Calculated properties

When monoclinic Fe$_3$Pd$_4$ [C2/m] is calculated with DFT-r2SCAN, the net magnetic moment is 10.6 μB/formula unit.
We ran DFT-r2SCAN on hexagonal Al$_2$Cu$_4$SrZr [P$\bar{6}$m2] and found that its net magnetic moment is 0.49 μB/formula unit.
When hexagonal Ni$_5$Zn [P$\bar{6}$2m] is calculated with DFT-PBEsol, the net magnetic moment is 1.85 μB/formula unit.
When RhSbP [P21/c] is calculated with DFT-r2SCAN, the net magnetic moment is 0.00 μB/formula unit.
When trigonal BrI$_3$In$_4$MgSnTe$_4$ [P3m1] is calculated with DFT-r2SCAN, the net magnetic moment is 0.00 μB/formula unit.
When orthorhombic Ge$_3$La$_4$Zn [Pmm2] is calculated with DFT-r2SCAN, the net magnetic moment is 1.8 μB/formula unit.
We ran DFT-r2SCAN on monoclinic BaN$_2$ [C2/c] and found that its net magnetic moment is 0.00 μB/formula unit.
When K2FeSe2O6 [R-3m] is calculated with OFR2 (remark: other calculations of this phase find no net moment), the net magnetic moment is 4.00 μB/formula unit.
We ran r²SCAN+D3(BJ) on monoclinic Se$_{10}$Sn$_4$V [C2/m] (remark: another spin order may be lower) and found that its net magnetic moment is 1.00 μB/formula unit.
When tetragonal GeIrMn$_2$ [P4/mmm] is calculated with r²SCAN+rVV10 (remark: other calculations of this phase find no net moment), the net magnetic moment is 7.22 μB/formula unit.
When tetragonal CoCuO$_4$ [I4$_1$md] is calculated with DFT-PBEsol (remark: another spin order may be lower), the net magnetic moment is 1.85 μB/formula unit.
When SnSe [P21/m] is calculated with DFT-HSE06, the net magnetic moment is 0.00 μB/formula unit.
When orthorhombic FeGaMn [Pnma] is calculated with DFT-r2SCAN, the net magnetic moment is 5.75 μB/formula unit.
When monoclinic Ag$_5$Cd$_5$Mg$_2$ [C2/m] is calculated with DFT-r2SCAN, the net magnetic moment is 0.00 μB/formula unit.
We ran vdW-DF-cx on trigonal Br$_3$Os$_2$Th$_4$ [P$\bar{3}$m1] and found that its net magnetic moment is 0.00 μB/formula unit.
When orthorhombic AgInS$_2$ [Pna2$_1$] is calculated with DFT-HSE06, the net magnetic moment is 0.00 μB/formula unit.
When triclinic F$_6$FeZr [P$\bar{1}$] is calculated with r²SCAN+U, the net magnetic moment is 0.00 μB/formula unit.
When tetragonal Ac$_2$O$_2$Te [I4/mmm] is calculated with r²SCAN+rVV10, the net magnetic moment is 0.00 μB/formula unit.
We ran r²SCAN+rVV10 on BaTc2Bi2 [I4/mmm] and found that its net magnetic moment is 0.00 μB/formula unit.
When Mg19Zn8N18 [P31m] is calculated with DFT-r2SCAN, the net magnetic moment is 0.00 μB/formula unit.
When orthorhombic B$_5$OTi$_4$ [Cmcm] is calculated with DFT-r2SCAN, the net magnetic moment is 0.00 μB/formula unit.
When SmSiBO5 [P31] is calculated with DFT-r2SCAN (remark: 4f moments left out), the net magnetic moment is 0.00 μB/formula unit.
When rhombohedral N$_3$PtTi$_4$ [R$\bar{3}$m] is calculated with DFT-r2SCAN, the net magnetic moment is 0.00 μB/formula unit.
When orthorhombic Pt$_3$ScY$_2$ [Pnma] is calculated with DFT-r2SCAN, the net magnetic moment is 0.00 μB/formula unit.